r²SCAN gives Pd<sub>8</sub>NiCo<sub>2</sub> (C2/m) a DOS at E<sub>F</sub> of 0.69 per eV per atom.

r²SCAN predicts that Co<sub>3</sub>HfSi<sub>2</sub> (P6/mmm) has a DOS at E<sub>F</sub> of 0.42 per eV per atom.